Simulation summary

With PET-OMAD-S (machine-learned potential), we obtain for orthorhombic In2GaN3 (space group Cmc2_1) a cell volume of 336.0 Å³ and a number of atoms in the cell of 24. With HSE, we obtain for tetragonal Nb2CuGe (space group P4/mmm) a unit cell volume of 62.10 Å³ and a number of atoms in the cell of 4.